WC run on double perovskite LiLa2NbO6 finished: calculated band-gap energy = 3.4 eV
r²SCAN+U run on orthorhombic Sr2MnNbO6 (Pnma) finished: d_NN(Mn–O) = 1.91 Å, d_NN(Nb–O) = 1.91 Å, d_NN(Sr–O) = 2.68 Å
r²SCAN+rVV10 run on rhombohedral Cs2Rb2ZnAs2 (R-3m) finished: energy offset between the first and second valence bands = 0.28 eV
r²SCAN+U shifted to the HSE06 gap run on monoclinic Ca2VO4 (P21/c) finished: refractive index (589 nm, 13° from c) = 1.90, principal refractive index at 589 nm (37° from a) = 1.98, refractive index at 589 nm for light polarized along b = 2.01
r2SCAN run on rhombohedral La2NiPdO6 (R-3) finished: ⟨μ_spin(Ni)⟩ including induced moments = 1.92 μ_B
r²SCAN+rVV10 run on monoclinic Rb2Sc2SnS6 (C2/m) finished: convex hull distance ΔE_hull = 13 meV per atom, E_coh per atom = 4.54 eV atom⁻¹, mass per unit volume = 3.33 g/cm3, ΔH_f (incl. SOC) = -1.625 eV atom⁻¹
r2SCAN run on Y11In6Ge4 (I4/mmm), (110) surface, ending in half a plane of Ge over 2 In finished: mean of the two principal surface stresses (tension positive) = 0.6 N/m
PET-OMat-S (machine-learned potential) run on tetragonal Mn2AuCuN (P4/mmm) finished: ΔH_f = -0.1 eV atom⁻¹
r2SCAN run on hexagonal NbCoRu (P63/mmc), 99Ru Mössbauer effect finished: δ_IS (Ru, rel. to Ru metal) = 0.06 mm/s, e²qQ for Ru = -0.02 mm/s
r²SCAN+U run on monoclinic Sr3CoIrO6 (C2/c) finished: electron mass in a direction 35° away from the perpendicular to the b–c plane = 11 m_e, electron effective mass at 35° from the c axis = 31 m_e
r²SCAN+rVV10 run on I-42d copper gallium diselenide (110) on top of P-4m2 AlGaAs2(112) [zincblende (110)], fit 2 (remark: not checked against measurements) finished: valence band discontinuity ΔE_v (positive if higher in CuGaSe2) = 0.29 eV, conduction band discontinuity ΔE_c (positive if higher in CuGaSe2) = -0.51 eV
r²SCAN+U run on Sr3FeScO6 (R-3c), at 300 K finished: wavenumber below which modes carry 50% of the heat in a polycrystal with 100 nm grains = 99 cm⁻¹, wavenumber below which modes carry 90% of the heat in a polycrystal with 100 nm grains = 335 cm⁻¹
r²SCAN with HSE06 band edges run on scheelite lutetium niobate, Nb self-interstitial finished: number of singly occupied orbitals in the -1 charge state = 0.00
r2SCAN run on tetragonal Zr2TaSi2 (P4/mbm) finished: 11 component of the elastic stiffness tensor in Voigt notation = 338 GPa, 12 component of the elastic stiffness tensor in Voigt notation = 85.2 GPa, 13 component of the elastic stiffness tensor in Voigt notation = 102 GPa, 33 component of the elastic stiffness tensor in Voigt notation = 243 GPa, 44 component of the elastic stiffness tensor in Voigt notation = 134 GPa, 66 component of the elastic stiffness tensor in Voigt notation = 113 GPa
AM05 run on A15 Mo3Al finished: cell volume per atom = 15 Å3/atom
HSE06 run on rhombohedral Cs3RbK4Br8 (R-3m) finished: calculated energy gap including spin-orbit interaction = 5.36 eV
r²SCAN+rVV10 run on orthorhombic cesium lead chloride (Pnma) finished: vibrational free energy at 50 K = 14 meV per atom, vibrational free energy at 100 K = 4 meV per atom, vibrational free energy at 200 K = -31 meV per atom, vibrational free energy at 298 K = -78 meV per atom, vibrational free energy at 600 K = -267 meV per atom, vibrational free energy at 1000 K = -577 meV per atom
r2SCAN run on rhombohedral BaSr2Zn9 (R-3m) finished: 11 component of the elastic stiffness tensor in Voigt notation = 70.6 GPa, 12 component of the elastic stiffness tensor in Voigt notation = 39.8 GPa, 13 component of the elastic stiffness tensor in Voigt notation = 31.7 GPa, 33 component of the elastic stiffness tensor in Voigt notation = 88.6 GPa, 44 component of the elastic stiffness tensor in Voigt notation = 26.8 GPa, 14 component of the elastic stiffness tensor in Voigt notation = -2.5 GPa
Boltzmann equation in r²SCAN run on RuMo2Se4 (P-1) finished: Wigner coherence term as a fraction of the total lattice thermal conductivity at room temperature (r2SCAN, Boltzmann transport) = 0.71 %, highest-to-lowest directional ratio of lattice thermal conductivity κ_l at room temperature obtained by solving the BTE with r2SCAN force constants = 1.22, 300 K lattice thermal conductivity (LTC) in the lowest-κ direction from r2SCAN Boltzmann transport calculations = 8.24 W/(m K), mean relative phonon linewidth at room temperature (BTE, r2SCAN) = 0.51 %, r2SCAN direction-averaged lattice thermal conductivity κ_L at room temperature = 9.22 W/(m K)
r2SCAN run on BaMg9Ga2 (I41/amd) finished: unscreened Drude plasma energy = 3.04 eV, minimum unscreened plasma energy over polarizations = 2.71 eV, lowest plasmon energy = 10.82 eV, plasmonic FOM (−Re ε/Im ε) at 633 nm = 0.78, absorptance averaged over the solar spectrum in the opaque limit = 26 %, visible light transmittance of a 10 nm film = 17 %
r2SCAN run on tetragonal Zr2CoPt3Si4 (P-4m2) finished: Fermi-level density of states = 0.15 per eV per atom
r²SCAN+rVV10 and r²SCAN run on CdZnSe2 (I-42d) finished: peak electromechanical coupling k² of the shear thickness mode = 1.0 %, largest thin-film piezoelectric coefficient e_31,f = 0.17 C m⁻², largest energy harvesting figure of merit e_31,f²/ε = 0.3 GPa
r²SCAN+U and HSE06 run on monoclinic CrP3O9 (chromium metaphosphate) (P21/c) finished: strongest IR peak position = 965 cm⁻¹, IR intensity of the most intense mode = 1741 km/mol, total infrared absorption intensity = 11445 km/mol, highest longitudinal-optic (LO) polar mode frequency = 1342 cm⁻¹
r²SCAN+SOC run on tetragonal HfMn2Si2 (I4/mmm) finished: net spin magnetization = 0.71 T